InOF(100)/GaP(110) by r²SCAN+rVV10 → work of separation per unit area 1.20 J/m², minimum distance across the interface d_min 1.59 angstrom, interfacial dipole shift 0.62 eV
Sr3Sn2VO9 (space group C2/m, no. 12) by r²SCAN+U → effective hole mass parallel to b 6.5 m0, hole eff. mass (12° from [10−1]) 16 m0, hole eff. mass (7° from [101]) 40 m0
ZrBe2 (space group P6/mmm, no. 191) by r2SCAN → density of states at the Fermi level 0.56 per eV per atom
AgHfVO5 (space group C2/c, no. 15) by r2SCAN → effective mass of electrons at an angle of 19° to the normal of the (100) plane 1.1 m0, electron effective mass along the b axis 1.4 m0, electron effective mass at 19° from the c axis 4.1 m0
K4AgAsSe (space group R3m), (10-11) surface by r²SCAN+rVV10 → specific surface energy 0.26 J/m²
C11H14N2O4S (space group P21, no. 4) by r²SCAN+rVV10 shifted to the HSE06 gap → refractive index extrapolated to infinite wavelength 1.72, optical permittivity ε_opt 2.96, refractive index at a wavelength of 589 nm 1.77, long-wavelength birefringence 0.174, birefringence value (Δn) at λ = 589 nm 0.221, Abbe coefficient 21
Ba2InBiO (space group P21/m, no. 11), at T = 300 K by r²SCAN+rVV10 → third- to second-order force ratio F3/F2 in percent at classical thermal displacements 23, 100 × τ_4ph⁻¹/τ_total⁻¹ for heat-carrying modes 8, percent of lattice heat conduction due to interband phonon tunneling 3
MgMn2F6 (space group R-3, no. 148) by r²SCAN+U → √⟨u²⟩ per Cartesian component for Mg at 0 K 0.054 angstrom, √⟨u²⟩ per Cartesian component for Mn at 0 K 0.048 angstrom, √⟨u²⟩ per Cartesian component for F at 0 K 0.067 angstrom
TiAl3-type VPt3 by r2SCAN → near-Fermi-level density of states (DOS, window half-width ≈ 0.2 eV) 0.757 states/eV per atom, average vF 4.009 10⁵ m/s, spin polarisation in the vicinity of the Fermi level 42.67 %, isotropic shear modulus μ (Hill approximation) 121.8 GPa, modulus of elasticity (Hill average) 315.2 GPa, C11 364.2 GPa
Bi2YS4I (space group C2/m, no. 12) by PBEsol → avg. NN distance at the Y site (6 neighbors) 2.733 angstrom
Mg2ScSn (space group P4/mmm, no. 123) by HSE06 → lowest ω_opt(Γ) (< 0 if imaginary) 143.8 cm-1
Ti5Sn3 (space group P63/mcm, no. 193), Bi_Sn center, substituted fraction x = 1/12 by r2SCAN → a-axis lattice constant 8.056 angstrom, c-axis length 5.435 angstrom, average nearest-neighbor distance at the 11-coordinate dopant site 2.964 angstrom, ΔV/V (per-atom volumes) 0.554 %
Al2Te2Se (space group Imm2, no. 44) by r²SCAN and r²SCAN+rVV10 → optical permittivity ε_opt 6.44, ε_ionic 2.46, n 2.54, refractive index anisotropy (Δn) 0.076, below-gap reflectance 0.189, electronic contribution to the polarizability 22.9 Å³ per formula unit
cotunnite HfO2 (space group Pnma), interstitial Li by r²SCAN with HSE06 band edges → (0/+) donor level above the valence band 4.96 eV, (0/+) donor level below the conduction band 0.02 eV
tetragonal chalcocite (copper(I) sulfide) by r2SCAN (remark: signs depend on the cell's orientation) → piezoelectric constant e14 -0.07 C/m²
Pd3AgAu2O6 (space group P2/m) by r2SCAN → volume 13.7 Å³ per atom
C18H12AgS12 (space group P-1, no. 2) by r²SCAN+D3(BJ) → near-Fermi-level density of states (DOS, window half-width ≈ 0.4 eV) 0.132 states/eV per atom
CuAgHgGeS4 (space group I-4, no. 82) by HSE06 → E_form -0.36 eV atom⁻¹
TlMnScS3 (space group Cmcm, no. 63) by r2SCAN → antiferromagnetic ordering temperature 169 K, T_MFA 392 K, θCW -503 K, magnon bandwidth 48 meV, maximum spin-wave velocity 28 km s⁻¹, velocity of the slowest spin waves 0.70 km s⁻¹
LuScGe2O7 (space group C2, no. 5) by MACE-MPA-0+D3(BJ) (machine-learned potential) → lowest ω_opt(Γ) (< 0 if imaginary) 62.92 cm-1
BaCu2S2 (space group I41/amd) by HSE06 → calculated Eg^dir 2.71 eV, calculated Eg^SOC 2.69 eV; vs experiment: BaCu2S2 (α, Pnma): band gap 2.3 eV
HgZnSi2As4 (space group I-4) by HSE06 → calculated Eg^dir 1.42 eV, calculated Eg^SOC 1.32 eV
Ba2Cd2As2O (space group I4/mmm, no. 139) by r2SCAN (remark: without LO-TO splitting) → highest-frequency Γ mode without LO–TO splitting 316 cm-1
GdFe15InSi15O48 (space group P1, no. 1) by r²SCAN+U (remark: the magnetic order is undecided) → FM stabilisation energy against the most favourable competing order -12 meV per magnetic atom
Nb5Te4 (space group I4/m), W substituting for Nb (7-fold site), 1 in 15 by PBEsol → a-axis lattice constant 10.26 angstrom, c-axis length 3.628 angstrom, average nearest-neighbor distance at the 7-coordinate dopant site 2.802 angstrom, ΔV/V (per-atom volumes) -0.300 %
WMo2O8 (space group P-3m1, no. 164) by r2SCAN → density 4.86 g/cm3, E_hull (compound itself excluded from the hull) 117 meV per atom, crystal binding energy relative to isolated atoms 5.88 eV atom⁻¹, total DOS at the Fermi energy 0.24 per eV per atom
RbSnCl2F (space group P21/m, no. 11) by r²SCAN+rVV10 → distance to the convex hull 0.0 meV per atom, crystal binding energy relative to isolated atoms 3.61 eV atom⁻¹, density 3.85 g/cm3, SOC-corrected formation energy -2.046 eV atom⁻¹
Ta6AlSi (space group Pm-3, no. 200) by r2SCAN → CIELAB lightness L* 80, colour parameter a* -2, b* 1, CIELAB chroma C* 2
MnPdGe (space group P-62m, no. 189) by r2SCAN → E_form -0.40 eV atom⁻¹
LaZrIn2 (space group Pmmm) by r2SCAN → 5s orbital population per In atom (occupied states) 1.1, centre of gravity of the occupied In 5s states with respect to the Fermi energy -5.76 eV, 5p orbital population per In atom (occupied states) 2.1, centre of gravity of the occupied In 5p states with respect to the Fermi energy -2.23 eV
Sr5Al2Sn7 (space group C2/m, no. 12) by r2SCAN → Sr 4d projected DOS at the Fermi level (states/eV per Sr atom) 0.34, Al 3p projected DOS at the Fermi level (states/eV per Al atom) 0.23, Sn 5s projected DOS at the Fermi level (states/eV per Sn atom) 0.034, Sn 5p projected DOS at the Fermi level (states/eV per Sn atom) 0.24
TiTaO4 (space group I41md, no. 109), at T = 300 K by r²SCAN+U → median free path ℓ of the phonons that carry heat 54 nm, v_median of heat-carrying phonons 3.0 km s⁻¹, median lifetime of the phonons responsible for heat conduction 14 ps